First-principles data

When La<sub>2</sub>Ru<sub>3</sub>Ir (R-3m) is calculated with r2SCAN, the permittivity at 633 nm (ε1) is -11 and the permittivity at 633 nm (ε2) is 30.